Calculated properties

Within MS-B86bl, MgTaIr2 in Pmmm is found to have a near-Fermi-level density of states (DOS, window half-width ≈ 0.2 eV) of 0.443 states/eV per atom and a Fermi-surface average of vF of 5.640 10⁵ m/s.
Within r2SCAN + SOC, holes in YCo(CN)6 in P6_3/mmc, No. 194 (remark: The holes are so heavy that they may hop rather than move in bands, which the calculation assumes) is found to have a thermoelectric power at 600 K and a carrier density of 1e+18 cm⁻³ of 776 uV/K, a thermoelectric power at 600 K and a carrier density of 1e+19 cm⁻³ of 578 uV/K, a thermoelectric power at 600 K and a carrier density of 1e+20 cm⁻³ of 379 uV/K and a thermoelectric power at 600 K and a carrier density of 1e+21 cm⁻³ of 182 uV/K.
the a-Hf0.8Sr0.2O1.8/4H-SiC interface was studied in r2SCAN with hybrid band edges (remark: a learned potential made the glass), where its valence band discontinuity (hole barrier) equals 2.313 eV.
Within r2SCAN+rVV10, C14H14Mn2N2O16P2 in P-1 is found to have a ⟨μ_spin(Mn)⟩ including induced moments of 5 μB.